With r2SCAN meta-GGA, we obtain for ZrAl2SrO6 in P4/mmm a volume of the conventional unit cell (10 atoms) of 100.1 Å³.
Calculations on Ni2LaCaC6 in Fm-3m with DFT (PBEsol) yield a cell volume of 462.1 Å³ and a number of atoms in the cell of 40.
With r²SCAN+rVV10, we obtain for CuI5Br4 in I-4 a unit cell volume of 752.2 Å³ and a number of atoms in the cell of 20.
With DFT (PBEsol), we obtain for PtNb in Pmma a cell volume V (Z = 2) of 63.52 Å³ and a volume per atom of 15.88 Å³.
Calculations on MnPb2O4 in P-421c with AM05 yield a unit cell volume of 847.8 Å³, a number of atoms in the cell of 56 and a volume per atom of 15.14 Å³.
With r2SCAN meta-GGA, we obtain for PdTl2 in I4/mcm a unit-cell volume of 270.2 Å³, a number of formula units Z of 4 and a volume per atom of 22.52 Å³.
With DFT-LDA, we obtain for BiSc3S2Te4 in R3m a conventional cell volume (hexagonal axes) of 795.8 Å³, a number of formula units Z of 3 and a volume per atom of 26.53 Å³.
Calculations on LuAg4 in I4/m with PET-OMat-S (machine-learned potential) yield a unit-cell volume of 190.6 Å³, a number of atoms in the cell of 10 and a volume per atom of 19.06 Å³.
Calculations on Al2Ga2Lu3N7 in R3m with DFT (PBEsol) yield a unit-cell volume (hexagonal axes, Z = 3) of 448.6 Å³ and a volume per atom of 10.68 Å³.
With r²SCAN+rVV10, we obtain for La4AuAsS2 in P2/m a conventional cell volume (Z = 1) of 219.2 Å³.
With r²SCAN+U, we obtain for Mo3Fe2NaO12 in P-1 a unit cell volume (Z = 2) of 519.5 Å³.
Calculations on Ga4InN5 in Imm2 with PET-OMat-S (machine-learned potential) yield a cell volume of 250.9 Å³ and a number of formula units Z of 2.
Calculations on RbAg2NbS4 in Pma2 with r²SCAN+rVV10 yield a unit cell volume of 466.7 Å³ and a number of formula units Z of 2.
Calculations on LaTi2TaO8 in I-4m2 with DFT (PBEsol) yield a volume of the unit cell of 311.7 Å³ and a number of atoms in the cell of 24.
With SevenNet-l3i5 (machine-learned potential), we obtain for Co3Fe2Ge in P-3m1 a volume of the unit cell of 69.39 Å³ and a number of formula units Z of 1.
Calculations on AgMgCo2Hf8 in I4/mmm with PET-OMat-S (machine-learned potential) yield a conventional cell volume (Z = 2) of 470.5 Å³ and a volume per atom of 19.60 Å³.